Compound; Space group; Functional; Result
In1 Mg1 Sr1 Zn2; Imm2; r2SCAN meta-GGA; "nearest neighbours (Mg–Zn) 2.70 Å; nearest neighbours (Zn–Zn) 2.73 Å; nearest neighbours (Zn–In) 2.75 Å; nearest neighbours (Sr–Zn) 3.33 Å"
Ag1 Mg6 Rh2; P-3m1; r2SCAN meta-GGA; "nearest neighbours (Mg–Ag) 2.62 Å; nearest neighbours (Mg–Rh) 2.71 Å"
Al7 Au2 Ba3; R-3m; r2SCAN meta-GGA; "nearest neighbours (Au–Al) 2.66 Å; nearest neighbours (Al–Al) 2.91 Å; nearest neighbours (Ba–Au) 3.45 Å; nearest neighbours (Ba–Al) 3.50 Å"
Cr(BF4)2; C2/c; r²SCAN+U; "nearest neighbours (B–F) 1.36 Å; nearest neighbours (Cr–F) 2.02 Å"
CrMn2FeN; P4/mmm; r2SCAN meta-GGA; "nearest neighbours (Cr–N) 1.93 Å; nearest neighbours (Mn–N) 1.97 Å; nearest neighbours (Mn–Fe) 2.76 Å"
Ag13Ga2; P-1; r2SCAN meta-GGA; "nearest neighbours (Ag–Ga) 2.81 Å; nearest neighbours (Ag–Ag) 2.84 Å"
C3 Ge3 Mo4 Ti2; C2/c; r2SCAN meta-GGA; "nearest neighbours (Mo–C) 2.11 Å; nearest neighbours (Ti–C) 2.13 Å; nearest neighbours (Ti–Ge) 2.66 Å"
Ag2 Ba1 In2 Mg2; R-3m; r2SCAN meta-GGA; "nearest neighbours (Mg–Ag) 2.83 Å; nearest neighbours (Ag–In) 2.86 Å; nearest neighbours (Ba–In) 3.62 Å"